DFT results

crystal & symmetry & functional & result \\
\hline
Y-Mg-Pt-Ga compound YMgPt4Ga2 & R-3m, no. 166 & DFT-r2SCAN & gallium 4p occupation number per atom 2.4; mean energy of the filled gallium 4p states measured from the Fermi level -3.95 eV \\
Cs2PdCl2F2 & Cmmm, no. 65 & r²SCAN+rVV10 & fluorine 2p occupation number per atom 5.7; DOS-weighted average of E − E_VBM over occupied F 2p states -3.58 eV \\